Computed values

| Formula | Symmetry | Case | Functional | Remark | Result |
|---|---|---|---|---|---|
| Nb2RuTe4 | C2/m | - | r2SCAN | - | unscreened Drude plasma frequency ħω_p 2.16 eV; lowest unscreened intraband plasma energy over electric-field directions 2.01 eV; ħω of the lowest plasmon 19.38 eV; solar absorptivity of the opaque material 54 %; VLT (10 nm film) 28 %; hyperbolic bandwidth 0.00 eV |
| Cu7Sn | Pmmn | spin-unpolarized | r2SCAN | - | average volume per atom 13.1 Å^3/atom |
| TlNO3-III | - | - | r2SCAN | - | closest N–O contact distance 1.24 Å; closest Tl–O contact distance 2.91 Å |
| Y3InO6 | R-3 | interstitial In | r²SCAN with HSE06 band edges | - | ZPL (h⁺ capture at q = +1) 3.05 eV |
| K3NaN4Br2 | Cm | constrained to the K3NaN4Cl2 lattice | BEEF-vdW | - | theoretical electronic band gap 0.00 eV |
| K2Co(SeO4)2·2H2O | P-1 | - | r²SCAN+U and HSE06 | - | strongest IR peak position 3403 1/cm; absolute infrared intensity of the most intense band 2052 km/mol; total integrated IR intensity 10500 km/mol; maximum polar-mode LO frequency ω_LO 3589 1/cm |
| RhPdAuSn | Pmmm | - | r2SCAN | - | number of electrons in occupied 5s states per Sn atom 1.4; Sn 5s-band center vs. E_F (occupied states) -7.84 eV; number of electrons in occupied 5p states per Sn atom 2.5; Sn 5p-band center vs. E_F (occupied states) -4.48 eV |
| Cd3BeS4 | I-42m | sulfur self-interstitial (S_i) | r²SCAN with HSE06 band edges | - | (+/2+) level relative to the valence band maximum 0.13 eV; (+/2+) level's depth below the conduction band minimum 2.58 eV; (0/+) level relative to the valence band maximum 0.65 eV; (0/+) level's depth below the conduction band minimum 2.06 eV |
| HfO2 | Pca2_1 | uniaxial ε_[001] = -2.25%, ε_⊥ = 0 | r2SCAN | - | electron band mass 1.74 m0 |
| Rb2TlPbF6 | C2 | - | r2SCAN | - | convex hull distance ΔE_hull 95 meV per atom; E_coh per atom 3.65 eV atom⁻¹; mass per unit volume 5.69 g/cc; heat of formation with spin-orbit effects included -2.428 eV atom⁻¹ |
| Sr3TeS2 | Immm | tellurium monovacancy (V_Te) | HSE06 | further charges may be stable | (+/2+) level relative to the valence band maximum 1.12 eV; (+/2+) level's depth below the conduction band minimum 1.52 eV; (0/+) level relative to the valence band maximum 2.17 eV; (0/+) level's depth below the conduction band minimum 0.47 eV |
| GeSi2 | P3m1 | +1.2% uniaxial strain parallel to [0001] | r2SCAN | - | strain energy E_s 1.643 meV per atom; axial stress under uniaxial loading (tensile positive) 2.183 GPa |